DFT results

According to DFT-r2SCAN, AgZn$_3$GaS$_5$ (P1, triclinic) has a calculated minimum direct band gap of 2.17 eV.
At the DFT-HSE06 level, a H interstitial defect paired with Y replacing Ca in cubic CaF$_2$ shows an association energy ((Y$_{\mathrm{Ca}}$–H$_{\mathrm{i}}$)$^{0}$ formed from Y$_{\mathrm{Ca}}^{+1}$ + H$_{\mathrm{i}}^{-1}$, > 0 is attractive) of 0.71 eV.
According to DFT-r2SCAN, Ba$_2$Pd$_6$GaSn (C2/m, monoclinic) has a total DOS at the Fermi energy calculated with SOC of 0.35 per eV per atom.
At the DFT-r2SCAN level, CoNi$_7$Si$_8$ (P$\bar{1}$, triclinic) shows a bulk modulus B$_0$ of 185 GPa.
According to DFT-r2SCAN, Hf2ZnN (Cmcm) has a bulk modulus B$_0$ of 164 GPa.
According to DFT-r2SCAN, BaB2SiTe6 (P1) has a lowest zone-center optical phonon frequency (negative if imaginary) of 45.15 1/cm.
According to DFT-r2SCAN, PdPt$_4$Au$_4$ (I4/mmm, tetragonal) has a plasma energy of 5.96 eV, a root-mean-square Fermi velocity of 5.19 ×10⁵ m/s, a product of electrical resistivity ρ and carrier mean free path λ of 8.15 ×10⁻¹⁶ Ω m², a smallest principal plasma frequency of 5.69 eV, a maximum plasma frequency of 6.47 eV and a ρλ product along the best axis of 7.02 ×10⁻¹⁶ Ω m².
According to DFT-HSE06, Cs$_2$ScTe$_3$O$_{12}$ (R$\bar{3}$m, rhombohedral) has a calculated band gap in one spin channel of 3.79 eV.